Simulation summary

Formula & Space group & Functional & Volume [Å³ per atom] \\
\hline
Pd$_{3}$CaP$_{16}$F$_{48}$ & R3m, rhombohedral & r2SCAN+rVV10 & 16.2 \\